Simulation summary

Q: What does HSE06+BSE give for orthorhombic Zn$_2$PbO$_3$ (Immm, orthorhombic)?
A: The binding energy of the lowest direct exciton is 0.317 eV, the energy of the lowest bright exciton is 2.653 eV and the refractive index at 589 nm with excitons is 2.795.

Q: What does PET-OMat-S (machine-learned potential) give for Mg3TiNi4 (P4/mmm)?
A: The bulk modulus is 97 GPa.